Within HSE, Fe on Hf's site in Ba2HfTiO6 in P4mm is found to have a double donor level (+2/+1) above Ev of 0.27 eV, a double donor level (+2/+1) below Ec of 3.78 eV, a donor level (+1/0) above Ev of 0.46 eV, a donor ionization energy (+1/0) of 3.59 eV, an acceptor ionization energy (0/-1) of 0.53 eV and an acceptor level (0/-1) below Ec of 3.52 eV.
Within HSE, the Nd_Cd defect in Cd₂SeS in #156 (site 1a at 0 0 0) (remark: 4f levels left out) is found to have a donor level (+1/0) above Ev of 1.71 eV and a donor ionization energy (+1/0) of 0.02 eV.
The v_B defect in zinc-blende BN was studied in HSE (remark: v_B(-3) may not be converged), where its triple acceptor level (-2/-3) above Ev equals 3.51 eV and its triple acceptor level (-2/-3) below Ec equals 2.29 eV.
Within HSE, the Tm_Ca defect in cubic antiperovskite Ca₃GeO in #221 (remark: further charges may be stable; 4f levels left out) is found to have a donor level (+1/0) above Ev of 0.49 eV and a donor ionization energy (+1/0) of 0.00 eV.
A vacancy of Ge next to interstitial H in diamond-cubic Ge in Fd-3m was studied in HSE (remark: at or just beyond a band edge in HSE06), where its donor level (+1/0) above Ev equals -0.05 eV and its donor ionization energy (+1/0) equals 0.80 eV.
A nearest-neighbor Sr_Zr–Sr_Zr pair in m-ZrO₂ was studied in r²SCAN (remark: the host may rearrange around Sr_Zr–Sr_Zr(-2)), where its transition level (-2/-4) above Ev equals 1.32 eV.
A nearest-neighbor Sr_Hf–Sc_Hf pair in polar orthorhombic HfO₂ in #29 was studied in HSE, where its acceptor ionization energy (0/-1) equals 0.82 eV, its acceptor level (0/-1) below Ec equals 5.26 eV, its transition level (-1/-3) above Ev equals 1.62 eV and its transition level (-1/-3) below Ec equals 4.47 eV.
Within DD-RSH-CAM, the v_O defect in Ga₇AlO₁₂ in #2 (site 2i at 0.45 0.22 0.44) (remark: further charges may be stable) is found to have a transition level (+2/0) above Ev of 4.18 eV and a transition level (+2/0) below Ec of 1.78 eV.